Calculated properties

- orthorhombic V2ZrO6 (space group No. 61): r2SCAN+U+rVV10 total magnetic moment per formula unit 0.00 μB